{"compound": "La3Ti2N5I2", "space_group": "No. 139", "method": "r2SCANh", "net moment [μB per atom]": 0.00}
{"compound": "MoCrB2", "space_group": "No. 119", "method": "r2SCAN", "net moment [μB per atom]": 0.00}
{"compound": "HfSn2O6", "space_group": "No. 58", "method": "r2SCAN", "net moment [μB per atom]": 0.00}
{"compound": "BaSrZnWO6", "space_group": "No. 216", "method": "r2SCAN", "net moment [μB per atom]": 0.00}
{"compound": "LiMn6Ge4Bi2", "space_group": "No. 38", "method": "r2SCAN", "net moment [μB per atom]": 0.00}
{"compound": "WGeAs", "space_group": "No. 12", "method": "r2SCAN+rVV10", "net moment [μB per atom]": 0.00}
{"compound": "CrF3", "space_group": "No. 136", "method": "r2SCAN+U", "net moment [μB per atom]": 0.00}
{"compound": "CsCN", "space_group": "No. 59", "method": "r2SCAN", "net moment [μB per atom]": 0.00}
{"compound": "InS", "space_group": "No. 194", "method": "r2SCAN", "net moment [μB per atom]": 0.00}
{"compound": "Cd3PI3", "space_group": "No. 6", "method": "r2SCAN", "net moment [μB per atom]": 0.00}
{"compound": "TaAs2S2", "space_group": "No. 160", "method": "r2SCAN+D3", "net moment [μB per atom]": 0.11}
{"compound": "TlAgHgSe3", "space_group": "No. 8", "method": "r2SCAN+rVV10", "net moment [μB per atom]": 0.00}
{"compound": "CaAl2O4", "space_group": "No. 14", "method": "HSE06", "net moment [μB per atom]": 0.00}
{"compound": "LuY4Ag2Au3", "space_group": "No. 166", "method": "r2SCAN", "net moment [μB per atom]": 0.00}
{"compound": "Zr4RuOsSi4", "space_group": "No. 8", "method": "r2SCAN", "net moment [μB per atom]": 0.00}
{"compound": "fcc Er", "system": "-1.6% axial strain in the [001] direction", "method": "PBEsol", "net moment [μB per atom]": 2.19, "observed": "unstrained Er (phase not stated): saturation moment per atom 9.1 μB (at ~0 K, easy axis 30° to c)"}